Computed values

compound, symmetry, functional, ΔHf [eV per atom]
YOsO4, Pc, HSE06, -2.10